Calculated properties

1. TcMoNa₂O₆ in P2₁/c, #14: r2SCAN+rVV10 total magnetic moment 0.00 μB per formula unit
2. Rh₂TcRe₂ in R3m, #160: r2SCAN magnetic moment per formula unit 0.00 μB
3. Al₄Cu₃Hf₆ in C2/m, #12: r2SCAN total spin moment 0.00 μB/formula unit
4. Cs₉AsTe₃ in P2/m, #10: r2SCAN+rVV10 total magnetic moment 0.00 μB per formula unit
5. ZrVI6 in P-31m: HSE06+D3(BJ) (remark: not the ground state) net magnetic moment 3.00 μB per formula unit
6. YWB4 in Pbam: r2SCAN+rVV10 total spin moment 0.00 μB/formula unit
7. VK₂CsS₄ in P-4, #81: r2SCAN+rVV10 total magnetic moment 0.00 μB per formula unit
8. CoMgSrF₆ in P-31c, #163: r2SCAN+U magnetic moment 3.00 μB per formula unit
9. NbHf₁₁Sc₄N₁₆ in P4/mmm, #123: LDA total magnetic moment 0.00 μB/formula unit
10. NiLi2CuO4 in P2/m: HSE06 (remark: another spin order may be lower) net moment 3.00 μB/formula unit
11. AlIrZr in P-62m, #189: HSE06 net moment per formula unit 0.00 μB
12. Li5NiN3 in Cm: r2SCAN magnetic moment 0.00 μB/formula unit
13. Zr4FePt in I422: r2SCAN total spin moment 2.24 μB per formula unit
14. MnNi2Si in Fm-3m: r2SCAN total magnetic moment 4.24 μB per formula unit
15. InSe in P-3m1, #164: r2SCAN+rVV10 total magnetic moment 0.00 μB per formula unit
16. SnPtSm in Pnma, #62: r2SCAN (remark: 4f moments left out) total magnetic moment 0.00 μB per formula unit